{"formula": "Rb2BiPuTe4", "sg": "P2/m", "xc": "r²SCAN+rVV10", "distance to the convex hull [meV/atom]": 2, "atomisation energy per atom [eV atom⁻¹]": 3.33, "crystallographic density Dx [g/cc]": 6.12, "heat of formation with spin-orbit effects included [eV atom⁻¹]": -1.040}
{"formula": "orthorhombic Ba5Sb4(001)/MoSi2-type OsAl2(001)", "xc": "r²SCAN+rVV10", "ideal work of separation (W_sep) [J/m²]": 1.11, "shortest nearest-neighbor distance across the interface [Å]": 2.70, "interfacial dipole shift [eV]": -1.37}
{"formula": "CaCu2SiSe4", "sg": "I-42m", "xc": "DFT (r2SCAN)", "lowest zone-center optical phonon frequency (negative if imaginary) [cm^-1]": 38.89}
{"formula": "Li3VO4·8H2O", "sg": "P1", "xc": "r²SCAN+rVV10 and r²SCAN", "remark": "signs depend on the cell's orientation", "piezoelectric strain tensor component d11 [pC/N]": 1.2, "piezoelectric strain tensor component d12 [pC/N]": 0.3, "piezoelectric strain tensor component d13 [pC/N]": 1.3, "piezoelectric strain tensor component d14 [pC/N]": -1.5, "piezoelectric strain tensor component d15 [pC/N]": -8.2, "piezoelectric strain tensor component d16 [pC/N]": -2.5}
{"formula": "LaCuSnS3", "sg": "P2_1/m", "case": "+1% equibiaxial strain in (001)", "xc": "vdW-DF-cx", "elastic strain energy [meV/atom]": 0.849, "mean biaxial stress (tension positive) [GPa]": 0.594}
{"formula": "low-temperature Co3Sn2", "xc": "DFT (r2SCAN)", "remark": "the magnetic order is undecided", "maximum local magnetic moment [μB]": 1.64, "saturation magnetisation μ_0M_s [T]": 0.64, "magnitude of the spin polarisation P at the Fermi energy [%]": 52, "min(E_non-FM) − EFM [meV per magnetic atom]": 3}
{"formula": "ZnAl4As4Se", "sg": "R3m", "xc": "DFT (r2SCAN)", "largest ωLO among the polar modes [cm^-1]": 397}
{"formula": "NbV2Pd6", "sg": "C2/m", "xc": "DFT (r2SCAN)", "volume [A^3/atom]": 15}
{"formula": "SnSiNi6Ge4", "sg": "P6/mmm", "xc": "MACE-MPA-0 (machine-learned potential)", "remark": "without LO-TO splitting", "highest phonon wavenumber at q = 0 (without LO–TO splitting) [cm^-1]": 319}
{"formula": "PdSi on AlGaN2(000-1)", "xc": "r²SCAN with HSE06 band edges", "remark": "this method failed its lab check", "Schottky barrier Φn [eV]": 2.00, "Schottky barrier Φp [eV]": 2.18}
{"formula": "Ti2TaAl3", "sg": "Pmmm", "xc": "DFT (PBEsol)", "bulk modulus [GPa]": 135}
{"formula": "tetragonal yttrium niobate", "xc": "DFT (r2SCAN)", "hole effective mass in the ab plane [m0]": 2.5, "m*h,∥c [m0]": 4.1}
{"formula": "Cu5ScS4", "sg": "Immm", "xc": "DFT (r2SCAN)", "ΔHf [eV atom⁻¹]": -0.6}
{"formula": "V3Te (100) surface", "sg": "Pm-3n", "case": "V-terminated, with V2Te beneath", "xc": "DFT (r2SCAN)", "WF [eV]": 3.7}
{"formula": "Ni8Ir", "sg": "I4/mmm", "xc": "DFT (PBEsol)", "electrical resistivity along the a axis at room temperature [μΩ cm]": 5.8, "resistivity ρc at room temperature [μΩ cm]": 5.5}
{"formula": "SrLa4Pd4", "sg": "I4/m", "xc": "DFT (r2SCAN)", "volume [A^3/atom]": 31}
{"formula": "Sr2CrN3", "sg": "P-1", "case": "p-type conduction", "xc": "r²SCAN + spin-orbit coupling", "remark": "The undoped crystal's own electrons and holes change the coefficient by 10 μV/K or more up to 10¹⁸ per cm³ at 600 K and up to 10¹⁹ at 900 K, and the second set's often at heavier doping and lower temperature too. Those values, of which some even have their sign reversed, hang on the gap, and on giving electrons and holes the same relaxation time. r2SCAN usually makes a gap too narrow. HSE06 gives these bands a gap of 1.94 eV", "(S²σ/τ)_max at room temperature [×10¹⁰ W/(m K² s)]": 13, "(S²σ/τ)_max at T = 600 K [×10¹⁰ W/(m K² s)]": 12, "(S²σ/τ)_max at T = 900 K [×10¹⁰ W/(m K² s)]": 9.5}
{"formula": "La8P4S3", "sg": "C2/m", "xc": "r²SCAN+rVV10", "44 component of the elastic stiffness tensor in Voigt notation [GPa]": 29.3, "55 component of the elastic stiffness tensor in Voigt notation [GPa]": 29.4, "66 component of the elastic stiffness tensor in Voigt notation [GPa]": 28.8, "15 component of the elastic stiffness tensor in Voigt notation [GPa]": 0.6, "25 component of the elastic stiffness tensor in Voigt notation [GPa]": 0.7, "35 component of the elastic stiffness tensor in Voigt notation [GPa]": 0.6}
{"formula": "Al2(CN2)3", "sg": "R-3c", "xc": "Boltzmann equation in r²SCAN", "relative coherence contribution to the lattice thermal conductivity at room temperature (BTE, r2SCAN) [%]": 4.76, "κL anisotropy (max/min) at room temperature from the r²SCAN phonon BTE": 1.50, "smallest eigenvalue of the κL tensor at room temperature (r2SCAN-BTE) [W m-1 K-1]": 12.59, "mean relative spectral width of the phonon modes at room temperature from Boltzmann transport theory at the r²SCAN level [%]": 1.11, "average κL (r2SCAN, 300 K) [W m-1 K-1]": 14.68}
{"formula": "Hf2NbFe", "sg": "P4/mmm", "xc": "DFT (r2SCAN)", "ΔHf [eV atom⁻¹]": 0.0}
{"formula": "Sr3Ge2B6O16", "sg": "P-1", "xc": "DFT (r2SCAN)", "Fröhlich coupling constant α for electrons": 2.89, "binding energy of the electron polaron [meV]": 181, "m*_pol (electron) [m0]": 1.1, "hole Fröhlich coupling constant": 10.3, "⟨ħω_LO⟩ [meV]": 60}
{"formula": "XeF2", "sg": "I4/mmm", "xc": "hybrid DFT (HSE06)", "theoretical direct band gap [eV]": 4.32, "theoretical Eg (with SOC) [eV]": 3.95, "theoretical min. direct gap (incl. SOC) [eV]": 4.00}
{"formula": "Na2PtSe2 (010) surface", "sg": "Cmc2_1", "case": "Se-terminated, with Na beneath, from the bulk band edges", "xc": "DFT (r2SCAN)", "conduction band minimum below the vacuum level [eV]": 3.7}
{"formula": "Na2C2O4", "sg": "P21/c", "xc": "DFT (r2SCAN)", "shear modulus [GPa]": 20.2, "tensile modulus [GPa]": 52.3, "Poisson coefficient": 0.30, "crystallographic density Dx [g/cc]": 2.39, "bulk modulus under hydrostatic loading [GPa]": 39.1, "universal elastic anisotropy index": 1.1}